DFT results

PBEsol+DMFT predicts that TaTi3C2N2 in No. 166 has an electronic specific heat coefficient of 7.424 mJ/(mol K²). PBEsol+DMFT gives Ti2WNbC4 in P4mm an electronic specific heat coefficient of 7.376 mJ/(mol K²). PBEsol+DMFT gives Mo2WNb(010) surface in No. 71 (slab thickness = 9.0 Å) an electronic specific heat coefficient of 7.028 mJ/(mol K²). PBEsol+DMFT gives Ni2Co4Fe in No. 160 an electronic specific heat coefficient of 95.97 mJ/(mol K²). PBEsol+DMFT gives FeHf2Si in No. 59 an electronic specific heat coefficient of 9.940 mJ/(mol K²). PBEsol+DMFT gives Ga2CoIr(110) surface in No. 123 (slab thickness = 6.3 Å) an electronic specific heat coefficient of 19.864 mJ/(mol K²). PBEsol+DMFT gives W3TiS8 in P-6m2 an electronic specific heat coefficient of 3.26 mJ/(mol K²). PBEsol+DMFT gives Ru5Co2Fe in No. 65 (remark: not the ground state) an electronic specific heat coefficient of 32.904 mJ/(mol K²). PBEsol+DMFT predicts that CaRu2BSnSi in No. 99 has an electronic specific heat coefficient of 4.008 mJ/(mol K²). PBEsol+DMFT gives Pt14MoV in No. 44 an electronic specific heat coefficient of 64.02 mJ/(mol K²). PBEsol+DMFT predicts that Hf5TaVC3 in P3m1 has an electronic specific heat coefficient of 37.77 mJ/(mol K²). PBEsol+DMFT gives Sc3Ni2Ag in P4/mmm (-2.4% biaxial strain in the (100) plane) an electronic specific heat coefficient of 10.464 mJ/(mol K²). PBEsol+DMFT predicts that layered perovskite RuSr2O4 in No. 139 has an electronic specific heat coefficient of 18.368 mJ/(mol K²). Experimentally, it has a Sommerfeld coefficient of 38.99 mJ/(mol K²) (K2NiF4-type, specific heat). PBEsol+DMFT predicts that PtMn2Cr in No. 123 has an electronic specific heat coefficient of 38.456 mJ/(mol K²). PBEsol+DMFT predicts that TiZr2C2(010) surface in No. 12 (slab thickness = 4.7 Å) has an electronic specific heat coefficient of 12.305 mJ/(mol K²). PBEsol+DMFT gives Hf4CrN4 in I4/m an electronic specific heat coefficient of 15.939 mJ/(mol K²).